DFT results

compound & symmetry & functional & remark & total spin moment per formula unit [μB] \\
\hline
VSnHf$_{2}$Se$_{8}$ & #156 & PBEsol+SOC & another spin order may be lower & 1.09 \\
SrRuFeO6 & P-31c & DFT-HSE06 & another spin order may be lower & 6.00 \\